Calculated properties

Q: What does HISS give for Si at the C position in Zr3C2S (P63/mmc, No. 194) (1 in 16)?
A: The density of states within about 0.4 eV of the Fermi level is 0.173 states/eV per atom.

Q: What does r2SCAN give for Ti4NiGa3 (Pmm2, No. 25)?
A: The formation energy is -0.44 eV/atom.

Task: estimate the HSE06+SOC result for electron carriers in defect chalcopyrite HgAl2Se4.
Answer: Seebeck coefficient at 900 K (doping 1e+18 per cm³) -439 μV/K, Seebeck coefficient at 900 K (doping 1e+19 per cm³) -248 μV/K and Seebeck coefficient at 900 K (doping 1e+20 per cm³) -106 μV/K

Task: estimate the r²SCAN shifted to the HSE06 gap result for RaBe3O4 (P-62c).
Answer: refractive index at long wavelengths 1.78, electronic permittivity 3.15, refractive index at 589 nm 1.79, birefringence at long wavelengths 0.011, birefringence at 589 nm 0.010 and Abbe number 61